DFT results

Task: estimate the r2SCAN result for Pd$_6$CuGa$_5$ [P2/m].
Answer: imaginary dielectric function ε$_2$ (interband only) at 3 eV 7.7 and imaginary dielectric function ε$_2$ (interband only) at 5 eV 6.7

Task: estimate the r2SCAN result for La$_8$Ru$_2$Zn [C2/m].
Answer: principal component of the electric field gradient at the ruthenium site -21.8 ×10²¹ V/m², asymmetry parameter η of the Ru EFG tensor 0.15, unsigned quadrupole coupling constant (QCC) of Ru 243 MHz, position of the highest-frequency peak in the ruthenium NQR spectrum 72.5 MHz, principal component of the electric field gradient at the zinc site -10.9 ×10²¹ V/m² and asymmetry parameter η of the Zn EFG tensor 0.61

Q: What does r2SCAN give for TiWCrC3 [P3m1]?
A: The frequency of the lowest Γ-point optical mode (negative values denote imaginary frequencies) is 82.03 cm-1.

Q: What does r2SCAN give for ordered Mg$_{0.5}$Zn$_{0.5}$O [R3m]?
A: The lattice thermal conductivity at 300 K, averaged over x, y and z is 44.63 W m⁻¹ K⁻¹, the lattice contribution to the thermal conductivity normal to the c axis at 300 K is 51.09 W m⁻¹ K⁻¹, the c-axis phonon thermal conductivity κ$_{ph}$ at T = 300 K is 31.72 W m⁻¹ K⁻¹ and the average lattice thermal conductivity of the isotopically pure crystal at 300 K is 48.81 W m⁻¹ K⁻¹.